Computed values

Crystal; Symmetry; Method; Result; measured
rhombohedral strontium uranate; -; HSE06; calculated direct band gap 3.93 eV; -
lead(II) sulfide (PbS); Pnma, No. 62; HSE06; "calculated direct band gap 1.75 eV; calculated energy gap including spin-orbit interaction 1.32 eV"; "PbS (Fm-3m): band gap 0.4 eV (bulk); PbS (rocksalt, Fm-3m): smallest direct gap 0.41 eV (300 K)"
Pt2PdS6; P-1, No. 2; HSE06+D3; "calculated direct band gap 2.11 eV; mass per unit volume 6.97 g/cm³; decomposition energy ΔE_d (compound minus competing phases) 37 meV/atom"; -
Ca2K4Sb2Te; I4/mmm, No. 139; HSE06; calculated direct band gap 2.33 eV; -